DFT results

* EuGdSe2 (R-3m): r2SCAN+rVV10 calculated bandgap 0.0 eV
* rhombohedral GdInTeSe (R3m, rhombohedral): DFT-HSE06 calculated bandgap 0.7 eV
* triclinic Na4Ge2Se5 (P-1, triclinic): r2SCAN+rVV10 calculated bandgap 2.2 eV
* BeSe2 (Pa-3), at 2 GPa: DFT-HSE06 calculated bandgap 1.6 eV